β-gallium mononitride by GGA-PBE => cell volume (8 atoms) 94.16 Å³, volume per atom 11.77 Å³
ThIrGe in P-62m by r²SCAN => cell volume (Z = 3) 185.6 Å³
CsNa2CuS2 in I4/mmm by optB86b-vdW => cell volume 331.5 Å³, number of atoms in the cell 12
CsPdO6Cl in P312 by GGA-PBEsol => cell volume (9 atoms) 136.9 Å³
V4CrMn in P4/mmm by r²SCAN => cell volume (6 atoms) 74.52 Å³
InGaAsP in P-4m2 by r²SCAN-L => cell volume 194.4 Å³, number of atoms in the cell 8, volume per atom 24.30 Å³
germanium diphosphide in Cmc21 by r²SCAN => cell volume 567.4 Å³, number of formula units Z 8
Ta2TiC3 in P-3m1 by GGA-PBEsol => cell volume 63.91 Å³, number of atoms in the cell 6, volume per atom 10.65 Å³
Li2InGaSe4 in I-4 by HSE => cell volume (16 atoms) 397.8 Å³, volume per atom 24.86 Å³
Ta2Mn3Au in P63/mmc by MACE-MPA-0 (machine-learned potential) => cell volume 172.1 Å³, number of formula units Z 2
Mo2S3Se in P3m1 by GFN1-xTB (tight binding) (remark: doubtful: it relaxed to a cell whose proportions differ from the given one's by over 8%) => cell volume (6 atoms) 110.7 Å³
CdGaICl4 in C2/m by r²SCAN+rVV10 => cell volume (Z = 4) 828.2 Å³, volume per atom 29.58 Å³
CsS2O6 in Fd-3m by GGA-PBE => cell volume 824.5 Å³, number of formula units Z 8
Au2InBS4 in I-4 by HSE => cell volume (Z = 2) 316.3 Å³
Al3B5N8 in P-6m2 by rev-vdW-DF2 => cell volume (16 atoms) 181.0 Å³
Na2AsS3 in C2/m by HSE => cell volume 585.4 Å³, number of atoms in the cell 24, volume per atom 24.39 Å³